Computed values

Sc3IrCu2Al3 in P-62m, No. 189 by r²SCAN => electrons per atom (filled shells, Sc 3d) 1.8, band centre from the Fermi level (filled shells, Sc 3d) -1.80 eV, electrons per atom (filled shells, Ir 5d) 8.1, band centre from the Fermi level (filled shells, Ir 5d) -3.10 eV, electrons per atom (filled shells, Cu 3d) 9.7, band centre from the Fermi level (filled shells, Cu 3d) -3.48 eV
CsLi2Bi in Pmmn, No. 59 by PET-MAD-S 1.6 (machine-learned potential) => shear modulus (Hill average) 10.19 GPa, Young's modulus (Hill average) 24.88 GPa, highest zone-centre vibration of the computed cell 381.9 cm⁻¹, Poisson's ratio (Hill average) 0.221, longitudinal speed of sound in a polycrystal 2.553 km/s, transverse speed of sound in a polycrystal 1.528 km/s
ordered AlP0.75Sb0.25 in Amm2, No. 38 by PBEsol => lowest optical phonon at the zone centre (negative if imaginary) 55.16 cm⁻¹
Hf3Zr2Rh2 in C2/m, No. 12 by r²SCAN => absorption of a small sphere in water (400 to 700 nm) 15 μm²/μm³, absorption of a small sphere in water (700 to 1350 nm) 4.9 μm²/μm³
LiAgC2 in P-6m2 by r²SCAN => mean electron mass 0.34 m_e
La4RuIr in C2/c, No. 15 by r²SCAN => interband ε2 (3 eV) 14, interband ε2 (5 eV) 7.2
C10H8Cl2I2N2Pt in C2/c, No. 15 by r²SCAN+rVV10 => energy above hull 302 meV/atom, cohesive energy 4.74 eV/atom, density 3.28 g/cm³, formation energy with spin-orbit coupling -0.055 eV/atom
Cs2LiNd(BO3)2 in Pbcm, No. 57, at 300 K by r²SCAN => lattice thermal conductivity (a) 0.82 W/(m K), lattice thermal conductivity (b) 0.96 W/(m K), lattice thermal conductivity (c) 1.3 W/(m K)
SiSn (Sn fraction 0.0625)–SiGe (Ge fraction 0.625) heterointerface on Si(001) by HSE06 + spin-orbit coupling => electron barrier from the first layer into the second 0.250 eV, hole barrier from the first layer into the second -0.403 eV, calculated first layer's gap 0.846 eV, calculated second layer's gap 0.693 eV
Li3Lu3Se5S in Cm, No. 8 by HSE06 => shear modulus (Hill average) 28.97 GPa, Young's modulus (Hill average) 71.84 GPa, energy of mixing from LiLuS2 and LiLuSe2 in the R-3m structure 3.391 meV/atom, Poisson's ratio (Hill average) 0.240, longitudinal speed of sound in a polycrystal 3.699 km/s, transverse speed of sound in a polycrystal 2.164 km/s
CuBr(110) [F-43m] grown on Cu2GeSe3(010) [Cc] by r²SCAN+rVV10 with HSE06 band edges => valence offset (film less substrate) -0.596 eV, conduction offset (film less substrate) 1.11 eV
Mn2Fe5GaN8 in Cm, No. 8 by r²SCAN => shear modulus 59 GPa, Young's modulus 159 GPa
ZnFeGaO4 in Imma, No. 74 by r²SCAN+U => volume 10.6 Å³/atom
Ga2O3(10-11) [R-3c] grown on SnO2(100) [P42/mnm] by r²SCAN+rVV10 with HSE06 band edges => valence offset (film less substrate) 0.63 eV, conduction offset (film less substrate) 2.42 eV
YInSTe in R3m, No. 160 by PBEsol => lowest optical phonon at the zone centre (negative if imaginary) 58.81 cm⁻¹, mean electronic relative permittivity 11.70, long-wavelength refractive index (mean over directions) 3.420
RbAg2FeV2O8 in P-3, No. 147 by r²SCAN+U => hole mass (in the ab plane) 3.2 m_e, hole mass (along c) 26 m_e